NaAs (P212121)
functional: r2SCAN+rVV10
magnetic moment per formula unit: 0.00 μB